DFT results

According to r2SCAN meta-GGA, a (11-21) slab of hexagonal Bi2CoZr6 (space group #189) (NM calculation) has a surface energy per unit area of 1.5 J/m².

According to r2SCAN+rVV10, a (10-14) slab of rhombohedral GdKO2 (space group #166) has a surface energy per unit area of 0.8 J/m².

According to r2SCAN meta-GGA, a (3 1 0) slab of usovite (Al2Ba2CaF14Mg) (half a plane of F termination above 3 F, half a plane of F and 2 F) has a surface energy per unit area of 0.5 J/m².

According to r2SCAN meta-GGA, the (100) surface of Ti2Pd2Cu (space group Cmcm) has a surface energy per unit area of 1.7 J/m².

According to r2SCAN meta-GGA, the (100) surface of TbCo2In (space group Pmma) (ending in half a plane of Co over TbCoIn) has a surface energy per unit area of 1.5 J/m².

At the r2SCAN meta-GGA level, a (1 2 0) slab of monoclinic BGe6In8O28P (space group #8) shows a surface energy per unit area of 1.1 J/m².

According to vdW-DF3-opt2, a (1 1 0) slab of cubic AlMoNiTa (space group #216) (thickness t = 4.3 Å) (remark: doubtful: it includes the strain energy of another functional's geometry) has a surface energy per unit area of 2.2 J/m².

At the r2SCAN+rVV10 level, a (1 1 0) slab of monoclinic Cu2Ga2STe3 (space group #5) shows a surface energy per unit area of 0.5 J/m².

According to r2SCAN meta-GGA, a (0 0 1) slab of tetragonal Al7Os5W (space group #107) has a surface energy per unit area of 1.7 J/m².

At the r2SCAN+rVV10 level, a (1 0 0) slab of orthorhombic Cd3MgSe4 (space group #31) shows a surface energy per unit area of 0.5 J/m².

At the r2SCAN meta-GGA level, a (1 1 2) slab of orthorhombic AlHf (space group #62) shows a surface energy per unit area of 1.9 J/m².

According to r2SCAN meta-GGA, a (1 0 1) slab of tetragonal Ag2Sr5Zn (space group #140) (half a plane of Sr termination above Sr and Ag) has a surface energy per unit area of 0.5 J/m².